compound; symmetry; case; theory; remark; result
Co2TaAl3; Cmmm, #65; -; DFT (PBEsol); -; elastic Debye temperature 401.9 K
Tl4Br3At; Cmmm, #65; lead-on-thallium substitution (next to 2 At and 4 Br), on 1 of 16 sublattice sites; DFT-LDA; doubtful: it includes the strain energy of another functional's geometry; substitution energy 1.10 eV
Ba3Ag3Zn; C2/m, #12; -; r2SCAN meta-GGA; -; resistivity at 300 K 72.1 μΩ cm
polar orthorhombic ZrO2(100) on a MgSiN2(010) substrate; -; -; r²SCAN+rVV10; -; "work of separation 3.38 J/m²; shortest distance across 1.66 Å; interface dipole 1.07 eV"
LiNbO2; R3m, #160; evaluated at temperature T = 600 K; r2SCAN meta-GGA; -; "median speed (heat carriers along the best direction) 4.4 km/s; median lifetime (heat carriers along the best direction) 1.8 ps"
BaCa(SeO4)2; R-3, #148; -; HSE06 hybrid DFT; -; theoretical band gap 6.09 eV
GdMoO4; I41/amd; -; r²SCAN+U; -; "energy above hull 116 meV/atom; density 5.95 g/cm³"
Na2MgCl4; Pbam, #55; (010) facet, Cl termination above Na; r2SCAN meta-GGA; -; surface energy 0.32 J/m²
VMn2Ir; Fm-3m, #225; -; r2SCAN meta-GGA; -; "absorption of a small sphere in water (400 to 700 nm) 7.6 μm²/μm³; absorption of a small sphere in water (700 to 1350 nm) 3.9 μm²/μm³"
Cu2FeCl4; I-42m, #121; -; HSE06 hybrid DFT; -; net magnetic moment 0.00 μB per atom
BaGaIrO6; P312, #149; -; r2SCAN meta-GGA; -; volume 14.8 Å³ per atom
Cu2Ga4Te7; C2, #5; temperature: 300; r²SCAN+rVV10; -; lattice thermal conductivity along c at 300 K by the Boltzmann equation in r2SCAN 5.74 W/(m K)
In3Al2As3Sb2; Imm2, #44; -; HSE06 hybrid DFT; -; "onset of strong absorption (10 per μm) 2.166 eV; reflectance at 589 nm 35.13 %; refractive index at 589 nm 3.869; extinction coefficient at 589 nm 0.389; refractive index at 193 nm 1.185; extinction coefficient at 193 nm 2.426"
ErMoO4F; P21/c, #14; fluorine-on-oxygen antisite defect, crystallographic site 4e, x/a = 0.31, y/b = 0.22, z/c = 0.29; HSE06 hybrid DFT; 4f levels left out; "transition level above valence band (+1/0) 3.77 eV; transition level below conduction band (+1/0) 1.47 eV"
BaSeCl; Immm, #71; -; r²SCAN+rVV10 shifted to the HSE06 gap; -; "refractive index at long wavelengths 1.97; electronic permittivity 3.90; refractive index at 589 nm 2.04; birefringence at long wavelengths 0.204; birefringence at 589 nm 0.249; onset of direct absorption at 1 per μm 4.43 eV"
BaZrN2; P4/nmm, #129; lanthanum-on-barium substitution; HSE06 hybrid DFT; -; "transition level above valence band (+1/0) 2.07 eV; transition level below conduction band (+1/0) 0.00 eV"
MgPtP; Pmc21; B substituting for P (site 1 of 2), 1 in 8; DFT (PBEsol); -; density of states within about 0.4 eV of the Fermi level 0.237 states/eV per atom
LaCu3Pd4O12; Im-3, #204; -; r2SCAN meta-GGA; -; net magnetic moment 0.17 μB per atom
C4H8Br2CdO4Pb2; P-1, #2; -; r²SCAN+rVV10; -; "field gradient Vzz (Cd) -4.59 ×10²¹ V/m²; field gradient's asymmetry (Cd) 0.31"
Mg(0001) contact to BaS(100); -; -; r²SCAN+rVV10 with HSE06 band edges; this method failed a lab check: a barrier's change between two metals on one substrate; "electron barrier 0.507 eV; hole barrier 2.56 eV"
Ti3CoNi2; P4/mmm; -; r2SCAN meta-GGA; -; "mean Bader charge (Ti) 1.31 e; mean Bader charge (Co) -1.26 e; mean Bader charge (Ni) -1.34 e"
Mg12Zn3InSe16; R3m, #160; -; r2SCAN meta-GGA; -; volume 25.9 Å³ per atom
Pb9TiO11; P4, #75; -; r²SCAN+rVV10; -; "shear modulus 19.6 GPa; Young's modulus 49.4 GPa; Poisson ratio 0.26; density 9.11 g/cm³; hydrostatic bulk modulus 16.8 GPa; universal anisotropy index 11"
Pm-3m AuZn(100) on P4mm BaTiO3(100); -; -; r²SCAN+rVV10 with HSE06 band edges; this method failed a lab check: a barrier's change between two metals on one substrate; "electron barrier 0.0800 eV; hole barrier 3.20 eV"